DFT results

* thallium tantalum selenide (Tl3TaSe4) [I-43m]: r2SCAN shifted to the HSE06 gap with spin–orbit coupling long-wavelength limit of the optical refractive index n∞ 2.80, ion-clamped dielectric constant 7.87, index of refraction at 589 nm 3.19, direct absorption onset at α = 1 μm⁻¹ 2.51 eV, calculated E_onset − Eg 0.16 eV, direct absorption onset at α = 10 μm⁻¹ 2.83 eV